Task: estimate the rev-vdW-DF2 result for AuAg (P4/nmm, tetragonal).
Answer: volume of the conventional unit cell 69.27 Å³ and number of atoms in the cell 4

Q: What does TM give for VAg (P4/nmm, tetragonal)?
A: The unit-cell volume (Z = 2) is 60.48 Å³ and the volume per atom is 15.12 Å³.

Task: estimate the PET-OMat-S (machine-learned potential) result for Al3PAs2 (P3m1).
Answer: unit cell volume (Z = 1) 135.7 Å³

Q: What does revPBE give for Sr2SnSe5 (P2_12_12, orthorhombic)?
A: The cell volume is 1870 Å³ and the number of formula units Z is 8.